Simulation summary

We ran Eliashberg theory (on r2SCAN's linear response, with PBEsol's spin-orbit correction) on Ta3Mo (space group #225) (spin-orbit: if heavy) and found that its coherence length without defects in r2SCAN, with any correction for spin-orbit coupling is 135 nm, its spread of the superconducting gap over the Fermi surface in r2SCAN, with any correction for spin-orbit coupling is 25 % and its product of λ and the phonons' mean square energy in r2SCAN, with any correction for spin-orbit coupling is 192 meV².